Simulation summary

Task: estimate the r2SCAN result for CsPuTeO6 (Imma).
Answer: magnetic moment 0.00 μB/formula unit

Q: What does r²SCAN+rVV10 give for Zn5Se4S (Imm2)?
A: The magnetic moment is 0.00 μB/formula unit.

Q: What does r²SCAN+rVV10 give for Pt3CuBi8 (R-3)?
A: The magnetic moment is 0.00 μB/formula unit.

Q: What does MS2 give for SnV2S5Te (P3m1) (remark: another spin order may be lower)?
A: The magnetic moment is 2.00 μB/formula unit.